We ran PBEsol on FePtCu2 [P4mm] (remark: without LO-TO splitting) and found that its top zone-centre optical mode is 264 cm⁻¹. We ran r²SCAN on Cu2ZnSiSe2S2 [C2] (remark: without LO-TO splitting) and found that its top zone-centre optical mode is 479 cm⁻¹.